r2SCAN gives ordered TaGa0.5Al0.5 in Cmcm, orthorhombic an interband ε_2 at 3 eV of 17 and an interband ε_2 at 5 eV of 10.
r2SCAN+rVV10 gives RbPTeSe3 in C2/m, monoclinic a V_zz(Te) of -89.0 ×10²¹ V/m² and a quadrupole asymmetry parameter for tellurium of 0.66.
r2SCAN gives Pt2Au2ZrO5 in Pmn2_1, orthorhombic an E_f of -1.24 eV atom⁻¹.
HSE06 predicts that S on F's site in BaZnF4 in Cmc21 (site 4a at 0 0.08 0.55) (remark: further charges may be stable) has a trap level E_t − E_v (3+/+) of 1.86 eV, a trap depth E_c − E_t (3+/+) of 5.28 eV, a trap level E_t − E_v (+/0) of 2.41 eV, a trap depth E_c − E_t (+/0) of 4.73 eV, a trap level E_t − E_v (0/−) of 2.95 eV and a trap depth E_c − E_t (0/−) of 4.19 eV.
r2SCAN predicts that the (110) facet of Zr3As in P4_2/n, tetragonal has a workfunction of 3.15 eV.
r2SCAN gives Er3Cu4Ge4 in Immm, orthorhombic an interband ε_2 at 0.5 eV of 37, an interband ε_2 at 0.75 eV of 22, an interband ε_2 at 1 eV of 14, an interband ε_2 at 1.25 eV of 14, an interband ε_2 at 1.5 eV of 15 and an interband ε_2 at 2 eV of 18.
r2SCAN predicts that W9CoAl3C3 in P6_3/mmc, hexagonal has a N(E_F) including spin-orbit coupling of 0.44 per eV per atom and a cohesive energy including spin-orbit coupling of 6.75 eV atom⁻¹.
PBEsol gives NbAlCo4 in F-43m, cubic a near-Fermi-level density of states (DOS, window half-width ≈ 0.2 eV) of 1.230 states/eV per atom, a DOS spin polarization near E_F of -2.41 %, a Hill-averaged shear modulus G_H of 101.0 GPa, a Young's modulus E in the Hill approximation of 265.4 GPa, an elastic modulus C11 of 346.0 GPa and an elastic modulus C12 of 184.8 GPa.